Simulation summary

1. K2CdSb(SH)S3 in P-1, no. 2: r²SCAN+rVV10 11 component of the elastic stiffness tensor in Voigt notation 49.4 GPa, 12 component of the elastic stiffness tensor in Voigt notation 11.8 GPa, 13 component of the elastic stiffness tensor in Voigt notation 12.9 GPa, 22 component of the elastic stiffness tensor in Voigt notation 37.2 GPa, 23 component of the elastic stiffness tensor in Voigt notation 14.2 GPa, 33 component of the elastic stiffness tensor in Voigt notation 44.7 GPa
2. Ti2SiGe in Pmmm: vdW-DF-cx volume per atom 15.0 A^3/atom
3. KAcTiS4 in P21/m, no. 11: r²SCAN+rVV10 main component Vzz of the EFG tensor at K 0.43 ×10²¹ V/m², ηQ(K) 0.01, magnitude of e²qQ/h at the K site 0.624 MHz, K NQR frequency ν_NQR (highest line) 0.312 MHz, main component Vzz of the EFG tensor at Ac 18.4 ×10²¹ V/m², ηQ(Ac) 0.58
4. La3YN4 in Pm-3m, no. 221: rSCAN (remark: doubtful: it includes the strain energy of another functional's geometry) energy of mixing ΔE_mix (reference states: LaN and YN, both in space group Fm-3m) 67.76 meV atom⁻¹
5. Ac3SnSe2 in C2/c, no. 15: HSE06 with spin-orbit coupling SOC-induced band gap narrowing (HSE06) 0.00 eV
6. BaCrRuH6 in Cc, no. 9: HSE06 calculated band gap Eg 2.05 eV
7. Ba3Mn2O8 in R-3m: Boltzmann equation in the hybrid HSE06 mean fractional phonon linewidth ⟨Γ/ω⟩ at T = 300 K from HSE06 8.8 %
8. YGaTe2 in Amm2, no. 38: PET-MAD-S 1.6 (machine-learned potential) (remark: doubtful: this method may have relaxed the cell to another structure than the given one) lowest ω_opt(Γ) (< 0 if imaginary) 50.64 cm-1
9. SmNi2Ge2 in I4/mmm, no. 139: r2SCAN plasma frequency ωp 4.81 eV, Fermi velocity vF (rms) 4.88 ×10⁵ m/s, electrical resistivity times electron MFP 11.5 ×10⁻¹⁶ Ω m², ωp,min 4.36 eV, highest plasma frequency ωp in any direction 5.60 eV, resistivity–mean free path product along the best axis 9.60 ×10⁻¹⁶ Ω m²
10. HfTiON2 in I4mm, no. 107: r2SCAN mh* (ab plane) 0.42 m_0
11. MgInAlTe4 in I-4, no. 82, Cr(Mg) defect: HSE06 ε(0/+1) − Ev 0.16 eV, Ec − ε(0/+1) 2.02 eV, ε(−1/0) − Ev 1.44 eV, Ec − ε(−1/0) 0.74 eV
12. Lu2MoO6 in P2/c, no. 13: r²SCAN+U, under hydrostatic pressure B (hydrostatic compression) 173 GPa
13. Sr3SbN in P63/mmc, at 600 K: r²SCAN+rVV10 lattice thermal conductivity 1.4 W m-1 K-1, lattice contribution to thermal conductivity in the isotopically pure limit 1.4 W m-1 K-1, lattice thermal conductivity at a grain size of 100 nm 1.3 W m-1 K-1, lattice thermal diffusivity (D_lat) 0.98 mm²/s, volumetric heat capacity at constant volume 1.44 MJ/(m³ K), specific-heat-weighted anharmonic phonon linewidth in percent of frequency 6.3
14. Cr2PoTe2 in C2/c, no. 15: r2SCAN calculated band gap Eg 0.00 eV
15. Zr2Sb in Pnma, no. 62: r2SCAN plasma frequency ωp 2.56 eV, Fermi velocity vF (rms) 2.78 ×10⁵ m/s, electrical resistivity times electron MFP 22.2 ×10⁻¹⁶ Ω m², ωp,min 2.25 eV, highest plasma frequency ωp in any direction 3.05 eV, resistivity–mean free path product along the best axis 16.0 ×10⁻¹⁶ Ω m²
16. scheelite-type SrMoO4, Cl(O) defect, in the growth that favours it most: r²SCAN with HSE06 band edges ΔHf (EF = E_VBM + Eg/2) 1.15 eV